Simulation summary

HSE06 gives Ti6Ge2Si [P-62m] a cell volume V of 142.8 Å³ and a number of formula units Z of 1.

PBEsol gives WB4 [Immm] a cell volume V (10 atoms) of 84.65 Å³.

PET-OMat-S (machine-learned potential) gives Al2NP [R3m] a unit cell volume (hexagonal axes) of 182.6 Å³ and a number of atoms in the cell of 12.

OFR2 predicts that rhombohedral BiI3 [R-3] has a unit-cell volume (hexagonal axes) of 1032 Å³ and a number of formula units Z of 6.

PBEsol+U gives cubic SnO2 [Fd-3m, no. 227] a unit cell volume of 691.4 Å³ and a number of formula units Z of 8.

LDA gives Mo2RhC [P63/mmc] a unit-cell volume (Z = 2) of 99.70 Å³ and a volume per atom of 12.46 Å³.

SevenNet-l3i5 (machine-learned potential) gives trigonal MgCdZnO3 [P-3m1, no. 164] a unit cell volume of 133.2 Å³ and a number of atoms in the cell of 12.

PBEsol predicts that orthorhombic In4Al3N7 [Imm2, no. 44] has a unit cell volume (28 atoms) of 367.3 Å³.

r2SCAN predicts that B1 LaP has a volume of the conventional unit cell of 223.8 Å³, a number of atoms in the cell of 8 and a volume per atom of 27.98 Å³.

r²SCAN+U predicts that monoclinic Li4Ni3Sb(PO4)4 [Pm, no. 6] has a volume of the conventional unit cell (Z = 1) of 300.7 Å³.

BEEF-vdW gives TiAl3-type VPt3 a unit cell volume of 121.3 Å³ and a number of atoms in the cell of 8.

PBE predicts that δ′-Ti2N has a volume of the unit cell (Z = 4) of 152.7 Å³.

r2SCAN predicts that tetragonal Sr2BeSi2O7 [P-42_1m, no. 113] has a cell volume (Z = 2) of 300.2 Å³ and a volume per atom of 12.51 Å³.

PBEsol predicts that GaScN2 [P3m1] has a unit-cell volume of 123.3 Å³ and a number of formula units Z of 3.

rVV10 predicts that monoclinic C12H16CdN2S8 [C2/m, no. 12] has a unit-cell volume of 1066 Å³ and a number of atoms in the cell of 78.

PBEsol predicts that monoclinic ScAlSi2O7 [C2, no. 5] has a unit-cell volume (Z = 2) of 230.1 Å³.